PBEsol run on FeCo3Ni12 in P4/mmm, manganese replacing cobalt (site 1 of 2), 8.33% Mn doping finished: near-Fermi-level density of states (DOS, window half-width ≈ 0.4 eV) = 1.242 states/eV per atom, spin polarization near EF = -69.11 %, net spin magnetization integrated over the cell = 64.51 μ_B, highest spin moment of any atom = 3.177 μ_B
r2SCAN+U run on Ca9Y3Co4O24 in P1 finished: C45 = -5.0 GPa, C46 = -4.5 GPa, C56 = -3.9 GPa
r2SCAN run on Nb4MnRh5 in P4/mmm finished: Nb 4d orbital occupancy per atom = 4.1, band center ε_4d − EF of occupied Nb states = -2.49 eV, Mn 3d orbital occupancy per atom = 5.5, band center ε_3d − EF of occupied Mn states = -2.97 eV, Rh 4d orbital occupancy per atom = 8.3, band center ε_4d − EF of occupied Rh states = -2.93 eV
rVV10 run on CuHg(SeO3)2 in P2_1/c (remark: in its own antiferromagnetic order) finished: net magnetic moment μ = 0.00 μ_B/atom